Task: estimate the r²SCAN result for SnV2C (R-3m, #166).
Answer: Neel temperature 427 K, mean field temperature 507 K and magnon bandwidth 289 meV

Q: What does r²SCAN give for CoMo2 (I4/mcm, #140) (remark: The state that began with all its spins parallel has lost its moments, and lies 12 meV per spin above this order in r2SCAN, which is far less than parallel spins do in the model. So its spins don't follow the model, and none of these values can be relied on)?
A: The Neel temperature is 180 K, the mean field temperature is 304 K, the Curie Weiss temperature is -110 K, the magnon bandwidth is 228 meV, the fastest magnon speed is 76 km/s and the slowest magnon speed is 34 km/s.